Calculated properties

[r2SCAN+rVV10] K₂AuAsS₄ (space group P2₁/m): volume of the unit cell = 419.0 Å³, number of formula units Z = 2, volume per atom = 26.19 Å³
[PET-MAD-S 1.6 (machine-learned potential)] Al₂BP₂As (space group P3m1): volume of the conventional unit cell (Z = 1) = 109.9 Å³
[PET-MAD-S 1.6 (machine-learned potential)] FrScSe₂ (space group P6₃/mmc): volume of the conventional unit cell (8 atoms) = 243.0 Å³, volume per atom = 30.37 Å³
[DFT (r2SCAN)] NaBaCoH₆ (space group P6₃mc): cell volume V (Z = 2) = 204.7 Å³
[r2SCAN+D3(BJ)] WReS₄ (space group P1̄): conventional cell volume = 222.8 Å³, number of formula units Z = 2
[r2SCAN+D3(BJ)] Ta₅Se₄ (space group I4/m): volume of the conventional unit cell (18 atoms) = 328.0 Å³
[vdW-DF3-opt1] IrCu₄Al₅ (space group P4/mmm): volume of the conventional unit cell = 130.8 Å³, number of formula units Z = 1, volume per atom = 13.08 Å³
[LAK] Pb₂SnTiO₆ (space group R3m): volume of the unit cell (hexagonal axes) = 400.3 Å³, number of atoms in the cell = 30
[PET-MAD-S 1.6 (machine-learned potential)] AgGa₃P₂Se₂ (space group P4̄m2): conventional cell volume (8 atoms) = 179.7 Å³
[r2SCAN+D3(BJ)] SrCl₂ (space group P3̄m1): unit-cell volume (Z = 1) = 94.43 Å³
[PBE+D3(BJ)] TaSe₂ (space group P6₃/mmc): unit cell volume = 129.0 Å³, number of formula units Z = 2, volume per atom = 21.50 Å³
[DFT (r2SCAN)] BaCuInS₃ (space group Cmcm): conventional cell volume = 533.3 Å³, number of atoms in the cell = 24, volume per atom = 22.22 Å³
[HISS] BaAg₂SnS₄ (space group I222): unit-cell volume = 404.1 Å³, number of atoms in the cell = 16, volume per atom = 25.26 Å³
[hybrid DFT (HSE06)] Mg₂Cd (space group C2/c): unit cell volume (Z = 4) = 261.7 Å³
[LAK] Hf₂CN (space group P4/nmm): cell volume = 97.80 Å³, number of atoms in the cell = 8
[DFT (PBE)] CsIn (space group Fd3̄m): unit cell volume = 665.7 Å³, number of atoms in the cell = 16
[DFT (PBEsol)] ScCo₂BSi (space group I4mm): cell volume V (Z = 2) = 114.3 Å³, volume per atom = 11.43 Å³
[DFT (r2SCAN)] BaHf₂CuAs₄ (space group Cmcm): cell volume V = 730.6 Å³, number of atoms in the cell = 32, volume per atom = 22.83 Å³
[DFT (PBE)] YMgGa (space group Pnma): unit-cell volume = 276.1 Å³, number of formula units Z = 4, volume per atom = 23.01 Å³
[SevenNet-l3i5 (machine-learned potential)] hcp Fe (space group P63/mmc): unit-cell volume = 20.55 Å³, number of atoms in the cell = 2
[DFT (r2SCAN)] BaLa₂Te₃ (space group P3̄m1): unit cell volume (Z = 1) = 221.9 Å³
[PET-OMat-S (machine-learned potential)] Fe₃Mn (space group P2/m): unit cell volume (Z = 1) = 44.74 Å³
[PET-OMAD-S (machine-learned potential)] ZnCdSe2 (space group P-4m2): volume of the unit cell = 100.5 Å³, number of atoms in the cell = 4, volume per atom = 25.13 Å³
[DFT (r2SCAN)] AlB2-type YSi₂: unit cell volume (Z = 1) = 57.27 Å³, volume per atom = 19.09 Å³